ZrGe2O6 [C2/c], Cl(O), site 8f at 0.13 0.49 0.95
functional: r²SCAN with HSE06 band edges
ZPL energy for hole capture by the -1 charge state: 3.83 eV
reorganization energy for hole capture by the q = -1 defect: 1.25 eV
mean phonon energy E_ph for capture of a hole by the -1 charge state: 62 meV
lower limit of the Huang-Rhys parameter for hole capture at q = -1: 20.0
ΔE_b (classical, nonradiative hole capture, q = -1): 1.33 eV
luminescence band maximum for radiative capture of a hole by the defect with charge -1: 2.58 eV

ZnBeSi2P4 [I-4], Ce(Zn)
functional: r²SCAN with HSE06 band edges
ZPL energy for hole capture by the 0 charge state: 1.74 eV
reorganization energy for hole capture by the q = 0 defect: 0.30 eV
mean phonon energy E_ph for capture of a hole by the 0 charge state: 22 meV
ΔE_b (classical, nonradiative hole capture, q = 0): 1.76 eV
luminescence band maximum for radiative capture of a hole by the defect with charge 0: 1.44 eV
emission FWHM at 300 K for hole capture in charge state 0: 0.30 eV

tetragonal PbTiO3 [P4mm], Nb on Ti's site
functional: DD-RSH-CAM
remark: further charges may be stable
ZPL energy for hole capture by the 0 charge state: 2.75 eV
reorganization energy for hole capture by the q = 0 defect: 0.91 eV
mean phonon energy E_ph for capture of a hole by the 0 charge state: 86 meV
lower limit of the Huang-Rhys parameter for hole capture at q = 0: 10.7
ΔE_b (classical, nonradiative hole capture, q = 0): 0.92 eV
luminescence band maximum for radiative capture of a hole by the defect with charge 0: 1.83 eV

Zn2VN3 [Cmc21], Zn on V's site
functional: r²SCAN with HSE06 band edges
ZPL energy for electron capture by the +2 charge state: 1.34 eV
classical barrier height E_b for radiationless electron capture at defect charge +2: 0.12 eV

HoNaRb2F6 [I4/m], F(i)
functional: r²SCAN with HSE06 band edges
ZPL energy for electron capture by the 0 charge state: 6.30 eV
Franck–Condon shift for electron capture at charge 0: 2.44 eV
PL peak position for radiative electron capture by the 0 charge state: 3.86 eV
emission FWHM at 300 K for electron capture in charge state 0: 0.97 eV

Cd3MgTe4 [P-43m], V(Cd)
functional: r²SCAN+rVV10 with HSE06 band edges
remark: further charges may be stable
ZPL energy for electron capture by the -1 charge state: 1.10 eV
Franck–Condon shift for electron capture at charge -1: 0.44 eV
avg. phonon energy (e⁻ capture at q = -1): 14 meV
lower bound on the HR factor for electron capture at charge -1: 30.2
classical barrier height E_b for radiationless electron capture at defect charge -1: 0.25 eV
PL peak position for radiative electron capture by the -1 charge state: 0.67 eV

NbCsB2O6 [Pmn21], Ti(Nb)
functional: r²SCAN with HSE06 band edges
ZPL energy for electron capture by the 0 charge state: 3.34 eV
Franck–Condon shift for electron capture at charge 0: 1.54 eV
avg. phonon energy (e⁻ capture at q = 0): 66 meV
lower bound on the HR factor for electron capture at charge 0: 23.4
classical barrier height E_b for radiationless electron capture at defect charge 0: 0.53 eV
PL peak position for radiative electron capture by the 0 charge state: 1.80 eV

double perovskite WCaSr2O6 [P21/c], V(O), site 4e at 0.27 0.73 0.45
functional: r²SCAN with HSE06 band edges
remark: further charges may be stable
ZPL energy for hole capture by the +1 charge state: 3.57 eV
mean phonon energy E_ph for capture of a hole by the +1 charge state: 52 meV

Li2KAsSe4 [I-42m], Si(As)
functional: r²SCAN+rVV10 with HSE06 band edges
remark: further charges may be stable
ZPL energy for electron capture by the 0 charge state: 0.89 eV
Franck–Condon shift for electron capture at charge 0: 0.60 eV
avg. phonon energy (e⁻ capture at q = 0): 28 meV
lower bound on the HR factor for electron capture at charge 0: 21.7
classical barrier height E_b for radiationless electron capture at defect charge 0: 0.03 eV

ferroelectric orthorhombic zirconia, Li(Zr)
functional: r²SCAN with HSE06 band edges
remark: further charges may be stable
ZPL energy for electron capture by the -1 charge state: 3.63 eV

Ti7LiCs3O16 [P1], N(O), site 1a at 0.45 0.33 0.58
functional: r²SCAN with HSE06 band edges
remark: further charges may be stable
ZPL energy for electron capture by the 0 charge state: 2.96 eV
Franck–Condon shift for electron capture at charge 0: 1.22 eV
avg. phonon energy (e⁻ capture at q = 0): 64 meV
lower bound on the HR factor for electron capture at charge 0: 19.1
classical barrier height E_b for radiationless electron capture at defect charge 0: 0.62 eV
PL peak position for radiative electron capture by the 0 charge state: 1.74 eV

tetragonal barium tungstate, F(O)
functional: r²SCAN with HSE06 band edges
ZPL energy for hole capture by the 0 charge state: 4.26 eV
reorganization energy for hole capture by the q = 0 defect: 1.53 eV
mean phonon energy E_ph for capture of a hole by the 0 charge state: 53 meV
lower limit of the Huang-Rhys parameter for hole capture at q = 0: 28.7
ΔE_b (classical, nonradiative hole capture, q = 0): 1.21 eV
luminescence band maximum for radiative capture of a hole by the defect with charge 0: 2.73 eV

chalcopyrite InGaP2 [I-42d], Mn on Ga's site
functional: r²SCAN with HSE06 band edges
remark: further charges may be stable
ZPL energy for electron capture by the 0 charge state: 1.29 eV

HfW2O8 [P213], Al on Hf's site
functional: r²SCAN with HSE06 band edges
remark: further charges may be stable
ZPL energy for electron capture by the 0 charge state: 3.68 eV
Franck–Condon shift for electron capture at charge 0: 1.60 eV
avg. phonon energy (e⁻ capture at q = 0): 60 meV
lower bound on the HR factor for electron capture at charge 0: 26.7
classical barrier height E_b for radiationless electron capture at defect charge 0: 0.68 eV
PL peak position for radiative electron capture by the 0 charge state: 2.08 eV

In2ZnSe2S2 [P1], N(Se), site 1a at 0.13 0.64 0.73
functional: r²SCAN+rVV10 with HSE06 band edges
ZPL energy for electron capture by the 0 charge state: 1.15 eV
Franck–Condon shift for electron capture at charge 0: 0.50 eV
avg. phonon energy (e⁻ capture at q = 0): 27 meV
lower bound on the HR factor for electron capture at charge 0: 18.5
classical barrier height E_b for radiationless electron capture at defect charge 0: 0.21 eV
PL peak position for radiative electron capture by the 0 charge state: 0.65 eV

ZnMgSe2 [Pmn21], Li(Mg)
functional: r²SCAN+rVV10 with HSE06 band edges
remark: further charges may be stable
ZPL energy for electron capture by the 0 charge state: 2.45 eV
Franck–Condon shift for electron capture at charge 0: 0.52 eV
avg. phonon energy (e⁻ capture at q = 0): 28 meV
lower bound on the HR factor for electron capture at charge 0: 18.4
classical barrier height E_b for radiationless electron capture at defect charge 0: 1.81 eV
PL peak position for radiative electron capture by the 0 charge state: 1.93 eV

lithium metagermanate [Cmc21], Cr(Li)
functional: r²SCAN with HSE06 band edges
remark: further charges may be stable
ZPL energy for electron capture by the +2 charge state: 2.90 eV
Franck–Condon shift for electron capture at charge +2: 1.28 eV
avg. phonon energy (e⁻ capture at q = +2): 66 meV
lower bound on the HR factor for electron capture at charge +2: 19.3
classical barrier height E_b for radiationless electron capture at defect charge +2: 0.51 eV
PL peak position for radiative electron capture by the +2 charge state: 1.62 eV

defect chalcopyrite Al2CdTe4, V(Cd)
functional: r²SCAN+rVV10 with HSE06 band edges
ZPL energy for electron capture by the -1 charge state: 1.51 eV
Franck–Condon shift for electron capture at charge -1: 0.25 eV
avg. phonon energy (e⁻ capture at q = -1): 26 meV
classical barrier height E_b for radiationless electron capture at defect charge -1: 1.57 eV
PL peak position for radiative electron capture by the -1 charge state: 1.26 eV
emission FWHM at 300 K for electron capture in charge state -1: 0.28 eV

tetragonal barium titanate [P4mm], Cr(Ba)
functional: DD-RSH-CAM
remark: further charges may be stable; By its imaginary polar vibration the perfect crystal would distort at 0 K, and these numbers are for the undistorted form
ZPL energy for hole capture by the 0 charge state: 2.53 eV

Ag2GeS3 [Cmc21], Sb on Ge's site
functional: r²SCAN with HSE06 band edges
ZPL energy for hole capture by the -1 charge state: 1.00 eV

CaAs2O6 [P-31m], Mo(As)
functional: r²SCAN with HSE06 band edges
ZPL energy for hole capture by the 0 charge state: 3.07 eV
reorganization energy for hole capture by the q = 0 defect: 0.91 eV
mean phonon energy E_ph for capture of a hole by the 0 charge state: 81 meV
lower limit of the Huang-Rhys parameter for hole capture at q = 0: 11.2
ΔE_b (classical, nonradiative hole capture, q = 0): 1.28 eV
luminescence band maximum for radiative capture of a hole by the defect with charge 0: 2.16 eV

Zn8TeSe7 [F-43m], Se(Zn), site 16e at 0.13 0.13 0.13
functional: HSE06 hybrid DFT
remark: further charges may be stable
ZPL energy for electron capture by the +1 charge state: 1.67 eV
Franck–Condon shift for electron capture at charge +1: 0.60 eV
avg. phonon energy (e⁻ capture at q = +1): 21 meV
lower bound on the HR factor for electron capture at charge +1: 28.5
classical barrier height E_b for radiationless electron capture at defect charge +1: 0.48 eV
PL peak position for radiative electron capture by the +1 charge state: 1.07 eV

Pt2BaS3 [P41212], vanadium substitutional on platinum
functional: r²SCAN with HSE06 band edges
remark: further charges may be stable
ZPL energy for electron capture by the +1 charge state: 1.39 eV
Franck–Condon shift for electron capture at charge +1: 0.62 eV
avg. phonon energy (e⁻ capture at q = +1): 17 meV
lower bound on the HR factor for electron capture at charge +1: 35.6
classical barrier height E_b for radiationless electron capture at defect charge +1: 0.24 eV
PL peak position for radiative electron capture by the +1 charge state: 0.78 eV

Nb3SBr7 [P3m1], interstitial H
functional: r²SCAN+rVV10 with HSE06 band edges
ZPL energy for electron capture by the +1 charge state: 0.94 eV
Franck–Condon shift for electron capture at charge +1: 0.40 eV
PL peak position for radiative electron capture by the +1 charge state: 0.54 eV
emission FWHM at 300 K for electron capture in charge state +1: 0.35 eV